Simulation summary

## La2PdCu4Ge3 (space group P-4m2)
r²SCAN results
Vzz at the La nucleus: -2.99 ×10²¹ V/m²
(Vxx − Vyy)/Vzz at the La site: 0.78
magnitude of CQ(La): 14.9 MHz
highest ν_NQR(La): 2.99 MHz
Vzz at the Pd nucleus: 10.1 ×10²¹ V/m²
(Vxx − Vyy)/Vzz at the Pd site: 0.00

## Ta3Zn2N2 (space group P63/mmc)
r²SCAN results
mass per unit volume: 12.71 g/cm³
E_compound − E_competing phases: 194 meV atom⁻¹
crystal binding energy relative to isolated atoms: 5.86 eV/atom
density of states at the Fermi energy: 0.44 per eV per atom

## Tl2HgNpBr6 (space group R3)
r2SCAN+U results
Np local moment: 3.00 μB

## Cs2Zn3SnP4 (space group Cm)
r2SCAN+rVV10 results
DOS effective mass of electrons mde: 0.30 m_0
DOS effective mass md* for holes: 0.78 m_0
closest approach in energy of the next band to the lowest conduction band in the vicinity of the CBM: 0.92 eV
electron effective mass in the lightest direction: 0.11 m_0
m*e along the heaviest axis: 3.11 m_0
energy separation between the CBM and the opposite-spin conduction band edge: 0.00 eV

## CaFeAl11 (space group C2/m)
r²SCAN results
Vzz at the Ca nucleus: 0.59 ×10²¹ V/m²
(Vxx − Vyy)/Vzz at the Ca site: 0.61
magnitude of CQ(Ca): 0.582 MHz
highest ν_NQR(Ca): 0.120 MHz
Vzz at the Fe nucleus: 1.18 ×10²¹ V/m²
(Vxx − Vyy)/Vzz at the Fe site: 0.03

## BaLaAgTe3 (space group Cmcm), (130) surface, ending in Ag over BaTe, from the bulk band edges
r2SCAN+rVV10 results
E_vac − E_VBM: 4.4 eV

## LaPd8P2 (space group C2/m)
r²SCAN results
11 component of the elastic stiffness tensor in Voigt notation: 198 GPa
12 component of the elastic stiffness tensor in Voigt notation: 118 GPa
13 component of the elastic stiffness tensor in Voigt notation: 135 GPa
22 component of the elastic stiffness tensor in Voigt notation: 208 GPa
23 component of the elastic stiffness tensor in Voigt notation: 115 GPa
33 component of the elastic stiffness tensor in Voigt notation: 207 GPa

## CaFeRuAs2 (space group I-4m2)
r²SCAN results
TMF: 1030 K
Weiss constant θ: -798 K
total magnon bandwidth W_mag: 226 meV
maximum magnon velocity: 85 km s⁻¹

## rock salt MgO, boron–vacancy defect pair (BMg–VMg)
HSE06 results
total magnetization for charge state q = +2: 3 μB
total magnetization for charge state q = +1: 2 μB
total magnetization for charge state q = 0: 1 μB
total magnetization for charge state q = -1: 0 μB

## Zr3Cd (space group Pm-3n)
PBEsol results
enthalpy of formation: -0.1 eV/atom

## K2Ag4S3 (space group C2/m)
r2SCAN+rVV10 results
shear modulus G: 16 GPa
modulus of elasticity: 43 GPa

## Rb2Cu2PaSe4 (space group C2/m)
r2SCAN+rVV10 results
average volume per atom: 26 A^3/atom